DFT results

| crystal | space group | method | result |
|---|---|---|---|
| cesium titanium tantalum oxide Cs2TiTa6O18 | #164 | r²SCAN | number of electrons in occupied 2p states per O atom 4.9; VBM-referenced center of mass of the occupied O 2p partial DOS -2.20 eV |
| PtSSe | #31 | r²SCAN+rVV10 | calculated Eg^dir 0.917 eV |